DFT results

With r2SCAN meta-GGA, we obtain for KNa2BO3 [Pmmn, orthorhombic] an entropy of lattice vibrations at 50 K of 11.2 J/(mol K), an entropy of lattice vibrations at 100 K of 43.4 J/(mol K), an entropy of lattice vibrations at 200 K of 105.7 J/(mol K), an entropy of lattice vibrations at 298 K of 154.0 J/(mol K), an entropy of lattice vibrations at 600 K of 255.5 J/(mol K) and an entropy of lattice vibrations at 1000 K of 338.1 J/(mol K).
Calculations on Sc6Mn5Al7 [P63/mcm, hexagonal] with r2SCAN meta-GGA yield an energy above the convex hull of 0.0 meV per atom, an E_coh per atom of 4.08 eV per atom, a DOS(EF) of 0.71 per eV per atom, an unenhanced Sommerfeld coefficient γ of 29.9 mJ/(mol K²) and a D_calc of 3.84 g/cm3.